Mg3Sn5O8 [P4mm]
functional: PBE+D3(BJ)
unit cell volume (Z = 1): 275.3 Å³